First-principles data

* In2MnS6Ti2 (space group C2/m): mBEEF magnetic moment per formula unit 5.00 μB
* HfCoZn3 (space group P21/m): r2SCAN meta-GGA total magnetic moment 0.00 μB/formula unit
* Pr2RuIrSi2 (space group P-4m2): r2SCAN meta-GGA (remark: 4f moments left out) net moment 0.00 μB/formula unit
* L12 IrMn3: SCAN total spin moment 3.67 μB per formula unit
* FeIr2Zn (space group P-6m2): r2SCAN meta-GGA total magnetic moment per formula unit 0.00 μB
* Cs2MgO4Si (space group Cmc2_1): r2SCAN meta-GGA total spin moment per formula unit 0.00 μB
* Au2CoIn3Ni4 (space group Pm): optB88-vdW (remark: another spin order may be lower) net moment per formula unit 1.87 μB
* Ac2CdTe4 (space group Fd-3m): r2SCAN+rVV10 net moment m per formula unit 0.00 Bohr magnetons
* FeP6Pt (space group C2/m): BEEF-vdW magnetic moment 0.00 μB per formula unit
* Ba2CoCuN2 (space group Pbcm): r2SCAN meta-GGA magnetic moment per formula unit 0.00 μB
* AsKMn (space group P4/nmm): LDA (VWN) (remark: not the ground state) magnetic moment 1.76 μB/formula unit
* GaPS2Zn2 (space group Cmc2_1): r2SCAN meta-GGA net magnetic moment 0.00 μB/formula unit
* BeGeN2 (space group P-4m2): HSE06 hybrid DFT total spin moment per formula unit 0.00 μB
* InTi3 (space group I4/mmm): r2SCAN meta-GGA net magnetic moment 0.00 μB per formula unit
* CaCu5O12V2 (space group P2_1/m): r2SCAN meta-GGA (remark: the magnetic order is undecided) net magnetic moment 0.00 μB/formula unit
* Sc2SnH2 (space group I4/mmm): r2SCAN meta-GGA total magnetic moment per formula unit 0.00 μB
* CuF4NO (space group C2/m): r2SCAN+rVV10 total magnetic moment 0.00 μB per formula unit
* BaGeMg4Sb2 (space group R-3m): r2SCAN meta-GGA net moment 0.00 μB/formula unit
* F6PdRb2 (space group P6_3mc): r2SCAN+rVV10 total spin moment 0.00 μB per formula unit
* Cs2HfS2Se (space group Cmcm): r2SCAN meta-GGA net moment m per formula unit 0.00 Bohr magnetons
* As2AuCuNa4 (space group C2/m): r2SCAN meta-GGA total spin moment per formula unit 0.00 μB
* SrCa7Zn24O32 (space group P1): B3LYP net moment 0.00 μB/formula unit
* K2O9V4 (space group C2/m): r2SCAN meta-GGA (remark: another spin order may be lower) total spin moment per formula unit 4.00 μB
* B2Ni3Zn (space group C2/m): r2SCAN meta-GGA total magnetic moment 0.00 μB/formula unit